Simulation summary

## In3GaP3Sb (Cm), +3% uniaxial strain along [010]
r2SCAN meta-GGA results
longest distance from P to its first shell of neighbours: 2.638 Å
mean transverse strain: -0.814 %